Task: estimate the r²SCAN result for the (0001) BHf4N2 surface (#166) (remark: on (0001), with the saddle 2.63 eV below the gas).
Answer: dissociative adsorption barrier of gas-phase CO (r2SCAN) 0.00 eV